compound  space group  functional  E above hull [meV/atom]  E_coh [eV/atom]  N(E_F) [per eV per atom]  Sommerfeld constant without mass enhancement [mJ/(mol K²)]  mass density [g/cc]  formation energy with SOC [eV/atom]
Au3AgPd4  P2/m  DFT-r2SCAN  28  3.77  0.53  9.92  14.46  -0.085